Computed values

We ran r²SCAN on SrSnSiO5 in No. 15 and found that its molar heat capacity at constant volume at 50 K is 22.4 J/(mol K), its molar heat capacity at constant volume at 100 K is 59.2 J/(mol K), its molar heat capacity at constant volume at 200 K is 111.2 J/(mol K), its molar heat capacity at constant volume at 298 K is 142.4 J/(mol K), its molar heat capacity at constant volume at 600 K is 179.2 J/(mol K) and its molar heat capacity at constant volume at 1000 K is 192.0 J/(mol K). We ran r²SCAN+rVV10 on PdBi2 in I4/mmm and found that its molar heat capacity at constant volume at 50 K is 53.1 J/(mol K), its molar heat capacity at constant volume at 100 K is 68.1 J/(mol K), its molar heat capacity at constant volume at 200 K is 72.9 J/(mol K), its molar heat capacity at constant volume at 298 K is 74.1 J/(mol K), its molar heat capacity at constant volume at 600 K is 74.7 J/(mol K) and its molar heat capacity at constant volume at 1000 K is 74.7 J/(mol K). When FeScIn2O6 in No. 146 is calculated with r²SCAN+U, the molar heat capacity at constant volume at 50 K is 23 J/(mol K), the molar heat capacity at constant volume at 100 K is 74 J/(mol K), the molar heat capacity at constant volume at 200 K is 155 J/(mol K), the molar heat capacity at constant volume at 298 K is 195 J/(mol K), the molar heat capacity at constant volume at 600 K is 233 J/(mol K) and the molar heat capacity at constant volume at 1000 K is 243 J/(mol K). We ran r²SCAN+rVV10 on Sn2H3CPO3Cl2 in No. 2 and found that its molar heat capacity at constant volume at 50 K is 64 J/(mol K), its molar heat capacity at constant volume at 100 K is 115 J/(mol K), its molar heat capacity at constant volume at 200 K is 166 J/(mol K), its molar heat capacity at constant volume at 298 K is 192 J/(mol K), its molar heat capacity at constant volume at 600 K is 239 J/(mol K) and its molar heat capacity at constant volume at 1000 K is 264 J/(mol K). When half-Heusler TaFeSb is calculated with r²SCAN, the molar heat capacity at constant volume at 50 K is 15.6 J/(mol K), the molar heat capacity at constant volume at 100 K is 41.4 J/(mol K), the molar heat capacity at constant volume at 200 K is 62.7 J/(mol K), the molar heat capacity at constant volume at 298 K is 69.0 J/(mol K), the molar heat capacity at constant volume at 600 K is 73.2 J/(mol K) and the molar heat capacity at constant volume at 1000 K is 74.4 J/(mol K). When NiRhTaO6 in No. 102 is calculated with r²SCAN+U, the molar heat capacity at constant volume at 50 K is 21.6 J/(mol K), the molar heat capacity at constant volume at 100 K is 62.1 J/(mol K), the molar heat capacity at constant volume at 200 K is 130.5 J/(mol K), the molar heat capacity at constant volume at 298 K is 168.3 J/(mol K), the molar heat capacity at constant volume at 600 K is 207.0 J/(mol K) and the molar heat capacity at constant volume at 1000 K is 217.8 J/(mol K). When InGaCrF6 in No. 5 is calculated with r²SCAN+U, the molar heat capacity at constant volume at 50 K is 58.5 J/(mol K), the molar heat capacity at constant volume at 100 K is 107.1 J/(mol K), the molar heat capacity at constant volume at 200 K is 167.4 J/(mol K), the molar heat capacity at constant volume at 298 K is 193.5 J/(mol K), the molar heat capacity at constant volume at 600 K is 216.0 J/(mol K) and the molar heat capacity at constant volume at 1000 K is 221.4 J/(mol K). When GeAsTe3 in No. 162 is calculated with r²SCAN+rVV10, the molar heat capacity at constant volume at 50 K is 64.5 J/(mol K), the molar heat capacity at constant volume at 100 K is 98.0 J/(mol K), the molar heat capacity at constant volume at 200 K is 116.0 J/(mol K), the molar heat capacity at constant volume at 298 K is 120.5 J/(mol K), the molar heat capacity at constant volume at 600 K is 123.5 J/(mol K) and the molar heat capacity at constant volume at 1000 K is 124.5 J/(mol K).